First-principles data

## Al5PtCe (P4/mmm, no. 123)
DFT (r2SCAN) results
net magnetic moment: 0.00 μB/formula unit

## half-Heusler PdMnTe
DFT (r2SCAN) results
magnetic moment: 0.00 μB per formula unit

## V3Cu2La2O10 (I4/mmm, no. 139)
PBE+U results
remark: another spin order may be lower
total spin moment: 2.99 μB/formula unit

## Cr2CsBr7 (Fdd2, no. 43)
DFT-PBE results
total magnetic moment: 6.0 μB/formula unit

## AgCeCl6 (C2/m, no. 12)
r2SCAN+rVV10 results
net magnetic moment: 0.00 μB/formula unit

## Cu3PtNi2Ir3 (P31m, no. 157)
SCAN results
remark: another spin order may be lower
total magnetic moment per formula unit: 2.41 μ_B

## PdBa2H6 (Cmce, no. 64)
DFT (r2SCAN) results
magnetic moment per formula unit: 0.00 μB

## TlRbO (C2/m, no. 12)
r2SCAN+rVV10 results
total spin moment per formula unit: 0.00 μB

## Ti4Ge3Si (P2_1/m, no. 11)
DFT (r2SCAN) results
net magnetic moment: 0.00 μB/formula unit

## ZrTe3 (P2_1/m, no. 11)
rev-vdW-DF2 results
magnetic moment: 0.00 μB per formula unit

## Cr3KO6 (C2/m, no. 12)
r2SCAN+U results
magnetic moment: 7.0 μB per formula unit

## CrW5V6 (Immm, no. 71)
DFT (r2SCAN) results
total magnetic moment per formula unit: 0.00 μB